Simulation summary

hybrid DFT (HSE06) run on Ga6AsSb5 in Pmm2 finished: theoretical smallest direct gap = 0.702 eV
r2SCAN+rVV10 run on CdCu2GeTeSe3 in Cm finished: bulk over shear modulus = 2.68, longitudinal sound speed = 4.03 km/s, transverse sound speed = 2.01 km/s, mean sound speed = 2.26 km/s, Debye temperature = 233 K, minimum lattice thermal conductivity = 0.54 W/(m K)
hybrid DFT (HSE06) run on CoCrGe in Pnma finished: theoretical band gap = 0.00 eV
DFT (r2SCAN) run on Al5CoMn in P4/mmm finished: shear modulus = 71 GPa, Young's modulus = 175 GPa
PET-MAD-S 1.6+D3(BJ) (machine-learned potential) run on CsRbAuBr in F-43m finished: longitudinal speed of sound in a polycrystal = 1.551 km/s, transverse speed of sound in a polycrystal = 0.791 km/s, elastic Debye temperature = 79.48 K
BEEF-vdW run on ordered TiS0.5Se1.5 in Pm, uniaxially strained by -3% along [100] finished: volume = 22.5 Å³/atom
DFT (r2SCAN) run on non-crystalline Zr73Al27 (at.%) (remark: a learned potential made the glass; not converged) finished: thermopower at 300 K = 0.9 μV/K
DFT (r2SCAN) run on ordered Zr2Te2.5S0.5 in C2/m, (010) in-plane biaxial strain of +3% finished: volume = 28.1 Å³/atom
r2SCAN+rVV10 shifted to the HSE06 gap run on YbCaBr4 in Cmmm finished: refractive index at 589 nm (along a) = 1.77, refractive index at 589 nm (along b) = 1.78, refractive index at 589 nm (along c) = 1.81
DFT (r2SCAN) run on AuAg3O2 in R-3m finished: theoretical band gap = 0.67 eV
DFT (PBEsol) run on SrCuP in F-43m finished: lowest optical phonon at the zone centre (negative if imaginary) = 66.91 cm⁻¹
DFT (r2SCAN) run on Ag2Y2CaO5 in C2/m finished: formation energy = -2.62 eV/atom